crystal; space group; method; remark; result
rhombohedral Ta2BeNb3; R-3m; DFT-PBEsol; -; "unit cell volume (hexagonal axes) 297.3 Å³; number of atoms in the cell 18; volume per atom 16.52 Å³"
monoclinic Au5Cu3Sn8; C2/m; DFT-r2SCAN; -; "unit cell volume 680.4 Å³; number of atoms in the cell 32"
Sr7Bi2S10; C2; r2SCAN+rVV10; -; "unit cell volume 1061 Å³; number of atoms in the cell 38"
cubic ZrPd2In; Fm-3m; DFT-HSE06; -; "unit cell volume 284.5 Å³; number of atoms in the cell 16; volume per atom 17.78 Å³"
rhombohedral Ba3MgCdSb2Te2; R3m; r2SCAN+rVV10; -; "unit cell volume (hexagonal axes) 996.0 Å³; number of atoms in the cell 27; volume per atom 36.89 Å³"
orthorhombic HInO2; Pmn21; PET-OMat-S (machine-learned potential); -; unit cell volume (8 atoms) 83.57 Å³
monoclinic ordered Cd0.5Zn0.5WO4; P2; DFT-PBE; -; "unit cell volume 148.1 Å³; number of atoms in the cell 12"
monoclinic Sr3Al2As4; C2/c; PET-OMAD-S+D3(BJ) (machine-learned potential); -; "unit cell volume 906.2 Å³; number of formula units Z 4"
trigonal MgFeInS4; P3m1; DFT-r2SCAN; -; "unit cell volume 158.1 Å³; number of formula units Z 1; volume per atom 22.59 Å³"
orthorhombic Na2SiO3; Cmc21; r2SCAN+rVV10; -; "unit cell volume 300.5 Å³; number of atoms in the cell 24"
monoclinic Cu2Ga2TeSe3; C2; DFT-r2SCAN; -; "unit cell volume 370.1 Å³; number of formula units Z 2"
monoclinic Cs2CaMn2Te4; C2/m; DFT-r2SCAN; not the ground state; unit cell volume (18 atoms) 679.6 Å³
BeBr2; Ibam; r2SCAN+D4; -; "unit cell volume 322.1 Å³; number of formula units Z 4"
NaGaAs; C2/m; DFT-PBEsol; -; "unit cell volume 260.0 Å³; number of formula units Z 4; volume per atom 21.66 Å³"
Tl2SiCl6; P-3m1; r2SCAN+rVV10; -; unit cell volume (Z = 1) 221.9 Å³
cubic Na3PoF; Pm-3m; DFT-PBEsol; -; "unit cell volume 106.9 Å³; number of formula units Z 1"
orthorhombic NbAu2; Immm; DFT-r2SCAN; -; unit cell volume (Z = 2) 103.5 Å³
trigonal Li2PdCl6; P-31m; vdW-DF-cx; -; "unit cell volume 177.4 Å³; number of atoms in the cell 9"
orthorhombic Ca4Mn6MoO16; Fmm2; PBE+U; -; unit cell volume (Z = 4) 1732 Å³
tetragonal HfCoV2Ge2; I4mm; DFT-HSE06; -; "unit cell volume 179.7 Å³; number of atoms in the cell 12"
MgCd3Te4; P-4m2; DFT-PBEsol; -; "unit cell volume 270.1 Å³; number of formula units Z 1"
orthorhombic ordered InP0.25As0.25Sb0.5; Amm2; PET-OMAD-S (machine-learned potential); -; unit cell volume (16 atoms) 488.2 Å³
CaGeN2; I-42d; DFT-PBE; -; "unit cell volume 216.8 Å³; number of atoms in the cell 16"
monoclinic TlRbK2Cl4; P2/m; WC; -; unit cell volume (8 atoms) 255.3 Å³